NaLuO2 in R-3m, No. 166 by r²SCAN => volume of the conventional unit cell (hexagonal axes, 12 atoms) 156.7 Å³
Mo3ReC4 in P-6m2, No. 187 by r²SCAN => volume of the conventional unit cell 81.76 Å³, number of atoms in the cell 8
FeRu in P4/mmm, No. 123 by GGA-PBE (remark: doubtful) => volume of the conventional unit cell (2 atoms) 24.31 Å³, volume per atom 12.15 Å³
HgSnSb2Te5 in P3m1, No. 156 by rev-vdW-DF2 => volume of the conventional unit cell 283.0 Å³, number of formula units Z 1
NbMoSe4 in P-6m2, No. 187 by r2SCAN+rVV10 => volume of the conventional unit cell 129.2 Å³, number of formula units Z 1
In4AsSb3 in Pmm2 by r²SCAN => volume of the conventional unit cell 267.9 Å³, number of atoms in the cell 8
NaInTe2 in R-3m, No. 166 by r²SCAN => volume of the conventional unit cell (hexagonal axes, Z = 3) 364.4 Å³
Na2YAsO4 in P2/m by r2SCAN+D3(BJ) => volume of the conventional unit cell (Z = 1) 101.8 Å³, volume per atom 12.73 Å³